formula; symmetry; case; functional; remark; result
SrMg2O3; Immm; electrons; r²SCAN+SOC; -; "highest power factor over relaxation time (300 K) 3.4 ×10¹⁰ W/(m K² s); highest power factor over relaxation time (600 K) 11 ×10¹⁰ W/(m K² s); highest power factor over relaxation time (900 K) 22 ×10¹⁰ W/(m K² s)"
Ca2Pt3AgGe4; No. 115; -; r²SCAN; -; energy of formation -0.70 eV/atom
Hf3Se5Te; No. 146; -; SevenNet-l3i5 (machine-learned potential); doubtful: it includes the strain energy of another functional's geometry; energy of formation -1.25 eV/atom
Lu3Ru; Pnma; -; r²SCAN+DMFT at 600 K with a fixed double counting, paramagnetic; -; "paramagnet's gap by DMFT 0.0 eV; mass enhancement by DMFT 1.01; electronic heat capacity coefficient γ by DMFT, per formula unit 4.6 mJ/(mol K²); largest instantaneous local moment along one axis by DMFT 1.41 μB; paramagnet's largest lasting local moment along one axis by DMFT 0.04 μB"
wurtzite-derived Zn2PN3 (100)/orthorhombic ZnSiN2 (010) interface; -; -; r²SCAN+rVV10 with HSE06 band edges; -; "valence offset (film less substrate) -0.157 eV; conduction offset (film less substrate) -0.824 eV"
La7Gd9Si8O40; P1; -; r²SCAN; the magnetic order is undecided; "largest atomic moment 6.88 μB; magnetisation 0.09 T; lead of parallel spins over the best other order -3 meV per magnetic atom"
β-Ga2O3; C2/m; F on O's site next to Zr on Ga's site; PBE0; -; binding energy (positive if they attract) (F_O(+1) + Zr_Ga(+1) → F_O–Zr_Ga(+2)) -0.60 eV
CaTaWO6; No. 102; 600 K; r²SCAN+U; -; "lattice thermal conductivity (a) 3.6 W/(m K); lattice thermal conductivity (b) 3.6 W/(m K); lattice thermal conductivity (c) 3.0 W/(m K)"
ZnRuO4; No. 82; -; r²SCAN; -; "largest atomic moment 0.79 μB; magnetisation 0.00 T; lead of parallel spins over the best other order -16 meV per magnetic atom"
Ba4PdSI2; No. 10; -; r²SCAN+rVV10; -; "resistivity times mean free path along worst axis 128 ×10⁻¹⁶ Ω m²; spin polarisation of current 36 %"
Y2Mg3Cu; R-3m; -; r²SCAN; -; states at the Fermi level 0.62 per eV per atom
rubidium hexafluorozirconate (01-11); No. 164; terminated by 2 F, with F beneath, from the bulk band edges; r²SCAN; -; surface ionization energy 9.33 eV
CaIn3Bi2; C2/c; -; r²SCAN+rVV10; -; "quadrupole coupling size (Bi) 334 MHz; highest NQR line (Bi) 55.4 MHz"
LuAlCl6; No. 5; -; optB88-vdW; doubtful: the pseudopotential, basis or grid may have caused an error; lowest optical phonon at the zone centre (negative if imaginary) -29.99 cm⁻¹
Pbcn W2C(010) on P-31m CaSb2O6(11-20), fit 2; -; -; r²SCAN+rVV10 with HSE06 band edges; this method failed a lab check: a barrier's change between two metals on one substrate; "electron barrier 0.389 eV; hole barrier 4.42 eV"
La21Fe8C12Sb7; No. 225; -; r²SCAN; metallic, and in good metals electrons carry most of the heat; "bulk over shear modulus 1.89; longitudinal sound speed 4.02 km/s; transverse sound speed 2.24 km/s; mean sound speed 2.49 km/s; Debye temperature 259 K; minimum lattice thermal conductivity 0.58 W/(m K)"
IrPt6Zn; C2/m; -; r²SCAN; -; "states at the Fermi level per eV per atom of its element (Ir 5d) 1.90; states at the Fermi level per eV per atom of its element (Pt 5d) 1.17; states at the Fermi level per eV per atom of its element (Zn 3d) 0.016"
neptunium trihydride; No. 36; -; r²SCAN; -; "elastic constant (C44) 32.4 GPa; elastic constant (C55) 31.5 GPa; elastic constant (C66) 60.7 GPa"
NaCuSn2Te2Se; P63mc; -; HSEsol; -; theoretical band gap 1.39 eV
Sc5AuIn4; No. 123; -; r²SCAN; -; "shear modulus 31.6 GPa; Young's modulus 83.2 GPa; Poisson ratio 0.31; density 6.70 g/cm³; hydrostatic bulk modulus 74.3 GPa; universal anisotropy index 3.4"
UTe2Br2; No. 12; -; HSE; -; theoretical least direct gap 1.04 eV
ScIr4ZnGa2; No. 123; -; r²SCAN; -; "wavelength (dip in reflectance) 630 nm; reflectance (dip in reflectance) 44 %"
Mg2Y/AlN (0001); -; -; r²SCAN with HSE06 band edges; this method failed its lab check; "electron barrier 2.93 eV; hole barrier 2.67 eV"
Y2Re3Ru; No. 194; -; r²SCAN; -; "shear modulus 52 GPa; Young's modulus 144 GPa"